First-principles data

Within r2SCAN+rVV10 and r2SCAN, Bi4As2S3 (P-3m1) is found to have an electron polaron binding of 9.3 meV, an electron polaron mass of 0.15 m_e and a mean longitudinal polar phonon of 19 meV.